Calculated properties

Crystal & Space group & Theory & N(E$_F$) [per eV per atom] \\
\hline
Ti$_3$GaC & Pmmm & DFT-r2SCAN & 0.54 \\
Pt$_4$Cu$_3$Zn & I4/mmm & DFT-r2SCAN & 0.38 \\
Pr$_2$Pd$_2$In & P4/mbm & DFT-r2SCAN & 0.58 \\
CaZrPd$_6$ & P4/mmm & DFT-r2SCAN & 0.39 \\
Ce$_5$CmN$_6$ & C2/m & DFT-r2SCAN & 0.89 \\
AuSc$_5$Se$_4$ & I4/m & DFT-r2SCAN & 0.31 \\
CrNi$_{14}$Ir & Amm2 & DFT-r2SCAN & 1.10 \\
La3AgMn4O12 & P2 & r²SCAN+U & 0.12 \\
Ti2Pd2Sn & Cmcm & DFT-r2SCAN & 0.50 \\
CaRhSi$_3$ & I4mm & DFT-r2SCAN & 0.37 \\
Tl$_2$AgAuTe$_2$ & P$\bar{6}$m2 & r²SCAN+rVV10 & 0.012 \\
CaLaY & P4/nmm & DFT-r2SCAN & 1.08 \\
Sc6Cu2Zn & Immm & DFT-r2SCAN & 0.76 \\
YMg$_4$Rh$_5$ & P4/mmm & DFT-r2SCAN & 0.43 \\
CeFeH$_5$ & Immm & DFT-r2SCAN & 0.42 \\
IrPt$_6$Zn & C2/m & DFT-r2SCAN & 1.19 \\